formula & space group & functional & net moment per formula unit [μB] \\
\hline
orthorhombic PbTi$_{2}$O & Cmcm, No. 63 & r²SCAN & 0.26 \\